DFT results

Rb$_{7}$Na$_{6}$Cu$_{30}$Au$_{14}$ (space group P4/mmm, no. 123)
functional: r2SCAN
total spin moment per formula unit: 0.00 μB

SrHfN$_{2}$ (space group I4$_{1}$/amd, no. 141)
functional: HSE06
M$_{tot}$: 0.00 μB per formula unit

Rb$_{2}$PdCr$_{2}$Te$_{4}$ (space group Fmmm, no. 69)
functional: r²SCAN+rVV10
magnetic moment: 0.00 μB per formula unit

pyrite-type MnTe2 (space group Pa-3)
functional: revTPSS
remark: in its own antiferromagnetic order
magnetic moment: 0.00 μB per formula unit